Within r2SCAN+U, Ba3CoO4 (C2/c) is found to have a volume of the unit cell of 596.5 Å³ and a number of atoms in the cell of 32.
Within MACE-MPA-0 (machine-learned potential), C2CuU (P4/nmm) is found to have a volume of the conventional unit cell of 92.82 Å³, a number of atoms in the cell of 8 and a volume per atom of 11.60 Å³.
AuCrGeTe5 (Pm) was studied in r2SCAN+rVV10, where its unit cell volume (Z = 2) equals 444.0 Å³.
AgO3Ra2 (P-1) was studied in r²SCAN, where its volume of the conventional unit cell equals 242.5 Å³ and its number of formula units Z equals 2.
Within PET-OMat-S (machine-learned potential), Ca2HfS4 (I4/mmm) is found to have a cell volume V (14 atoms) of 344.6 Å³ and a volume per atom of 24.61 Å³.
Within PET-MAD-S 1.6 (machine-learned potential), Al3Ga2Hg3Pd (P-62m) is found to have a cell volume V of 168.8 Å³ and a number of atoms in the cell of 9.
Within PBEsol, AlAs3GaIn (Cm) is found to have a conventional cell volume of 293.4 Å³ and a number of atoms in the cell of 12.
Within PET-OMat-S (machine-learned potential), PdReS4 (Imma) is found to have a volume of the conventional unit cell (24 atoms) of 478.5 Å³ and a volume per atom of 19.94 Å³.
Within r2SCAN+rVV10, CsRh28Te4 (P4/mmm) is found to have a unit-cell volume of 589.4 Å³, a number of formula units Z of 1 and a volume per atom of 17.86 Å³.
CoFe4MnSi2 (R3m) was studied in r²SCAN, where its cell volume (hexagonal axes, Z = 3) equals 265.9 Å³.
SV2Zr (Cmcm) was studied in PET-OMat-S (machine-learned potential), where its unit cell volume (Z = 4) equals 236.4 Å³.
Within HSE06, Ga5Sb3Se3 (Pmm2) is found to have a unit cell volume (Z = 1) of 311.9 Å³.
Within revPBE+D3, BaF4Fe (Cmc21) is found to have a unit cell volume (24 atoms) of 380.9 Å³ and a volume per atom of 15.87 Å³.
Li10Ti3Si2O15 (Cmc21) was studied in r²SCAN, where its unit cell volume equals 1260 Å³ and its number of formula units Z equals 4.
Within r²SCAN, AgNpO6Rh (P-31c) is found to have a volume of the conventional unit cell (18 atoms) of 228.1 Å³.
strontium acetylide-II was studied in RPBE, where its cell volume V equals 245.8 Å³ and its number of formula units Z equals 4.